Calculated properties

We ran GGA-PBEsol on K3RbIn2Sb2 [No. 6] (at the lattice parameters of K3RbAg2Sb2) and found that its lowest optical phonon at the zone centre (negative if imaginary) is 28.11 cm⁻¹.
When Zr2InC [No. 160] is calculated with GGA-PBEsol, the lowest optical phonon at the zone centre (negative if imaginary) is 82.14 cm⁻¹.
When La3AlO [Pm-3m] is calculated with optB88-vdW, the lowest optical phonon at the zone centre (negative if imaginary) is 96.07 cm⁻¹.
When SrCd5Se6 [No. 12] is calculated with PET-OMat-S (machine-learned potential), the lowest optical phonon at the zone centre (negative if imaginary) is 30.77 cm⁻¹.
We ran PET-OMAD-S (machine-learned potential) on MgZn3Se3Te [P3m1] (+1% biaxial strain in the (11-20) plane) and found that its lowest optical phonon at the zone centre (negative if imaginary) is 36.56 cm⁻¹.
When AuAl [No. 62] is calculated with PET-OMat-S (machine-learned potential), the lowest optical phonon at the zone centre (negative if imaginary) is 49.20 cm⁻¹.
We ran r2SCAN+D3(BJ) on BeCd3O4 [No. 121] (at the lattice parameters of BeZn3O4) and found that its lowest optical phonon at the zone centre (negative if imaginary) is -109.2 cm⁻¹.
We ran HSE on Cs2MgH4 [No. 139] and found that its lowest optical phonon at the zone centre (negative if imaginary) is 60.65 cm⁻¹.
When Mo2Pt2Se7Te [No. 156] is calculated with GFN1-xTB (tight binding), the lowest optical phonon at the zone centre (negative if imaginary) is -29.68 cm⁻¹.
When K2NbAsO6 [Fm-3m] is calculated with PET-OMAD-S (machine-learned potential), the lowest optical phonon at the zone centre (negative if imaginary) is 179.0 cm⁻¹, the mean lattice thermal conductivity at 300 K is 13.64 W/(m K) and the mean lattice thermal conductivity at 300 K with a single isotope of each element is 13.74 W/(m K).
We ran r²SCAN on Co5Al4Ge [No. 123] (uniaxially strained by +0.5% along [001]) and found that its lowest optical phonon at the zone centre (negative if imaginary) is 92.83 cm⁻¹.
When tetragonal BaO2 [I4/mmm] (+1.5% uniaxial strain along [001]) is calculated with GGA-PBEsol, the lowest optical phonon at the zone centre (negative if imaginary) is 150.3 cm⁻¹, the mean electronic relative permittivity is 3.644, the long-wavelength refractive index (mean over directions) is 1.909 and the birefringence (extraordinary less ordinary index) is 0.039. When unstrained BaO2 (I4/mmm) is measured, the refractive index is 1.775 (at 589 nm, middle principal value).
When Zr4In2CO [No. 164] is calculated with PET-OMat-S (machine-learned potential), the lowest optical phonon at the zone centre (negative if imaginary) is 56.84 cm⁻¹.
We ran PET-MAD-S 1.6 (machine-learned potential) on Pb3ZnS3Te [No. 160] and found that its lowest optical phonon at the zone centre (negative if imaginary) is 30.69 cm⁻¹.
We ran PET-OMat-S (machine-learned potential) on Ta3RhPt2 [P4/mmm] and found that its lowest optical phonon at the zone centre (negative if imaginary) is 68.42 cm⁻¹.
When C15 NbCr2 [Fd-3m] is calculated with r²SCAN, the lowest optical phonon at the zone centre (negative if imaginary) is 197.8 cm⁻¹.
When YNiP2 [No. 119] is calculated with GGA-PBEsol, the lowest optical phonon at the zone centre (negative if imaginary) is 169.9 cm⁻¹.
When Ba2GeO4 (barium orthogermanate) [No. 139] (uniaxially strained by -1% along [001]) is calculated with rigid-ion Morse (force field), the lowest optical phonon at the zone centre (negative if imaginary) is 102.2 cm⁻¹.
We ran vdW-DF-cx on Mg3BN3 (magnesium boron nitride) [No. 123] (+1.5% isotropic strain within the (001) plane) and found that its lowest optical phonon at the zone centre (negative if imaginary) is 146.1 cm⁻¹.
We ran r²SCAN on orthorhombic BeSiN2 [Pna21] (at 5 GPa) and found that its lowest optical phonon at the zone centre (negative if imaginary) is 304.2 cm⁻¹, its mean electronic relative permittivity is 4.258 and its long-wavelength refractive index (mean over directions) is 2.063.
We ran N12 on NaBiS2 (sodium bismuth sulfide) [No. 141] and found that its lowest optical phonon at the zone centre (negative if imaginary) is 52.95 cm⁻¹.
When Ce3FeN [No. 221] is calculated with MACE-MPA-0 (machine-learned potential) (remark: not the ground state), the lowest optical phonon at the zone centre (negative if imaginary) is 45.96 cm⁻¹.
When Ba2TlSbO6 [No. 87] (under 12 GPa pressure) is calculated with LDA, the lowest optical phonon at the zone centre (negative if imaginary) is 75.19 cm⁻¹.
We ran GGA-PBEsol on YRu2P2 [No. 139] (+3.38% shear deformation between [100] and [001]) and found that its lowest optical phonon at the zone centre (negative if imaginary) is 116.3 cm⁻¹.